First-principles data

Crystal	Symmetry	System	Method	RPA adsorption energy of H [eV]	Adsorption energy of CO in the random phase approximation [eV]	ΔE_H* − ΔE_CO* at the RPA level [eV]
monoclinic Pt6B	C2/c	(001) surface plane	RPA, on RPBE's structures	-0.46	-1.35	0.89